First-principles data

With PBEsol, we obtain for RbTlO₂ (space group R3̄m) a cell volume (hexagonal axes, 12 atoms) of 199.1 Å³.